{"compound": "SrRuGe3", "space_group": "I4mm", "method": "DFT-r2SCAN", "ρλ product along the least favorable axis [×10⁻¹⁶ Ω m²]": 18.8}
{"compound": "HfRh3", "space_group": "Pm-3m", "method": "DFT-r2SCAN", "real part of the relative permittivity at 633 nm": -14, "imaginary part of the dielectric function at 633 nm": 19}
{"compound": "Na2Os2O7", "space_group": "Imma", "method": "DFT-r2SCAN", "net spin moment [μB/atom]": 0.0}
{"compound": "LaEuPo2", "space_group": "P4/mmm", "method": "DFT-PBEsol", "cell parameter a [angstrom]": 4.626, "lattice constant c [angstrom]": 6.538, "mass per unit volume [g cm⁻³]": 8.412, "avg. NN distance r_NN [angstrom]": 3.269, "shortest center-to-vertex distance in the Eu coordination polyhedron [angstrom]": 3.269, "first-shell Eu bond distance (max.) [angstrom]": 3.271}
{"compound": "Ba2SrZr2O7", "space_group": "I4/mmm", "method": "DFT-r2SCAN", "average partial charge on barium by Bader partitioning [e]": 1.54, "average partial charge on strontium by Bader partitioning [e]": 1.65, "average partial charge on zirconium by Bader partitioning [e]": 2.63, "average partial charge on oxygen by Bader partitioning [e]": -1.43}
{"compound": "CoNi7", "space_group": "P-6m2", "method": "DFT-r2SCAN", "plasma frequency [eV]": 6.10, "root mean square (RMS) electron velocity on the Fermi surface [×10⁵ m/s]": 3.06, "product of electrical resistivity ρ and carrier mean free path λ [×10⁻¹⁶ Ω m²]": 6.41, "ω_p,min [eV]": 5.95, "maximum plasma energy ħω_p [eV]": 6.18, "ρ_0λ along the best axis [×10⁻¹⁶ Ω m²]": 6.21}
{"compound": "monoclinic lanthanum vanadate", "system": "vanadium self-interstitial, in the growth regime where the defect forms most readily", "method": "r2SCAN with HSE06 band edges", "formation energy in the -1 charge state with the Fermi level at the valence band maximum [eV]": 7.17}
{"compound": "CaInI3", "space_group": "Cmcm", "method": "r2SCAN+rVV10", "mass per unit volume [g cm⁻³]": 4.57, "decomposition energy (negative if stable) [meV per atom]": 14, "crystal binding energy relative to isolated atoms [eV/atom]": 3.13}
{"compound": "Y3ZnN", "space_group": "Pm-3m", "system": "(210) surface, ending in Y (out of Y2N) over YZn", "method": "DFT-r2SCAN", "vacuum work function [eV]": 2.7}
{"compound": "Cs2CaMgAs2", "space_group": "P-4m2", "method": "HISS", "lowest zone-centre optic mode frequency (negative when imaginary) [cm⁻¹]": 51.76}
{"compound": "Hf2N", "space_group": "I41/amd", "system": "on the lattice of Ti2N", "method": "DFT-HSE06", "lowest zone-centre optic mode frequency (negative when imaginary) [cm⁻¹]": 156.6}
{"compound": "orthorhombic perovskite NdScO3(100) with a monoclinic Cu2SnS3(010) overlayer", "method": "r2SCAN+rVV10", "work of separation per unit area [J/m²]": 1.15, "minimum interfacial distance [angstrom]": 2.12, "interface dipole barrier [eV]": 1.19}
{"compound": "Sr3EuRhO6", "space_group": "R-3c", "system": "absolute temperature 300 K", "method": "DFT-r2SCAN", "percentage ratio of third-order to harmonic forces under classical thermal sampling": 15, "% of heat-carrying phonon scattering from 4ph processes": 5, "percentage contribution of tunneling to thermal conductivity": 9}
{"compound": "C21H16O3", "space_group": "P2_1", "method": "r2SCAN+rVV10", "energy spacing of the two uppermost valence bands [eV]": 0.00}
{"compound": "T′-Pr2CuO4", "space_group": "I4/mmm", "method": "DFT-r2SCAN", "conduction-band density-of-states effective mass [mₑ]": 2.4, "conduction band effective density of states N_c at 300 K [per cm³]": 9.1e+19, "E(next same-spin CB) − E(lowest CB) [eV]": 4.55, "m_h* [mₑ]": 0.53, "effective hole mass for density of states calculations [mₑ]": 2.6, "VB effective density of states at 300 K [per cm³]": 1.1e+20}
{"compound": "Fe3B0.25C0.75", "space_group": "Pnma", "system": "disordered solid solution", "method": "DFT-r2SCAN", "mixing energy [meV per atom]": 5.1, "regular-solution interaction parameter [eV per shared site]": 0.108, "total spin moment per atom [μB/atom]": 1.78, "mass per unit volume [g cm⁻³]": 7.64, "relative volume of mixing ΔV_mix/V_Vegard [%]": 0.4}
{"compound": "Ca2Ag4Zn3Al", "space_group": "P-4m2", "method": "DFT-r2SCAN", "incompressibility [GPa]": 66}
{"compound": "Na3LiZnFeO6", "space_group": "C2", "method": "r2SCAN+U", "m_e*[010] [mₑ]": 19, "m_e* at 12° from the ab-plane normal [mₑ]": 22}
{"compound": "rhombohedral RbTmO2(10-14) with a fcc Cu(110) overlayer, fit 2", "method": "r2SCAN+rVV10", "remark": "this method failed a lab check: work of separation", "work of separation per unit area [J/m²]": 1.25}
{"compound": "La2Cr2C3", "space_group": "C2/m", "method": "DFT-PBEsol", "formation enthalpy [eV/atom]": -0.2}
{"compound": "Cr3O4", "space_group": "I41/amd", "system": "at 600 K", "method": "r2SCAN+U", "frequency at 50% cumulative lattice thermal conductivity for 100 nm grains [cm⁻¹]": 125, "frequency at 90% cumulative lattice thermal conductivity for 100 nm grains [cm⁻¹]": 277}
{"compound": "MnSi4", "space_group": "Im-3m", "method": "DFT-HSE06", "remark": "doubtful; without LO-TO splitting", "top zone-centre optical mode [cm⁻¹]": 503}
{"compound": "LAO", "space_group": "Imma", "system": "absolute temperature 600 K", "method": "DFT-r2SCAN", "percentage ratio of third-order to harmonic forces under classical thermal sampling": 16, "% of heat-carrying phonon scattering from 4ph processes": 15, "percentage contribution of tunneling to thermal conductivity": 18}
{"compound": "amorphous Zn30Sn28In24Ga18 oxide", "method": "r2SCAN+rVV10", "remark": "a learned potential made the glass; this method failed its lab check; its conductivities tend to be low", "κ_AF at 100 K [W m⁻¹ K⁻¹]": 0.460, "κ_AF at 150 K [W m⁻¹ K⁻¹]": 0.606, "κ_AF at 200 K [W m⁻¹ K⁻¹]": 0.706, "κ_AF at 250 K [W m⁻¹ K⁻¹]": 0.776, "κ_AF at 400 K [W m⁻¹ K⁻¹]": 0.882, "κ_AF at 500 K [W m⁻¹ K⁻¹]": 0.914}
{"compound": "antiperovskite Lu3AlC", "system": "in the Lu3TlC lattice", "method": "DFT-r2SCAN", "avg. NN distance r_NN [angstrom]": 2.578, "mean distance between the aluminum site and the 12 closest atoms [angstrom]": 3.366}
{"compound": "AgCuAl2O4(0001) surface", "space_group": "P-6m2", "system": "terminated by half a layer of Ag over O", "method": "DFT-r2SCAN", "mean in-plane tensile surface stress [N/m]": 1.7}
{"compound": "TiRh2Cu", "space_group": "Pmmn", "method": "DFT-r2SCAN", "density of states at the Fermi energy [per eV per atom]": 0.78}
{"compound": "Y2ZnNiSe5", "space_group": "R3m", "method": "r2SCAN+rVV10", "formation enthalpy [eV/atom]": -1.4}
{"compound": "ScNbMn4", "space_group": "R3m", "method": "DFT-r2SCAN", "real part of the relative permittivity at 633 nm": 2.7, "imaginary part of the dielectric function at 633 nm": 25}
{"compound": "Rb2WO2F4", "space_group": "C2/m", "method": "DFT-HSE06", "calculated smallest direct gap [eV]": 4.21, "calculated E_gap with SO coupling [eV]": 4.18, "calculated minimum direct band gap with spin-orbit coupling [eV]": 4.19}
{"compound": "BaAu2GeSe2S2", "space_group": "C2", "method": "r2SCAN+rVV10 shifted to the HSE06 gap", "calculated E_onset − E_g [eV]": 1.06, "lowest photon energy with direct absorption coefficient α_dir ≥ 10 μm⁻¹ [eV]": 2.94, "589 nm absorption coefficient due to k-conserving transitions [per μm]": 0.36, "ideal solar conversion efficiency of a 0.5 micron thick PV cell without phonon-assisted absorption [%]": 12.4}
{"compound": "rhombohedral RbLaSe2(10-14) with a tetragonal Si3Ge(112) [diamond structure (110)] overlayer", "method": "r2SCAN+rVV10", "work of separation per unit area [J/m²]": 0.70, "minimum interfacial distance [angstrom]": 2.36, "interface dipole barrier [eV]": 1.72}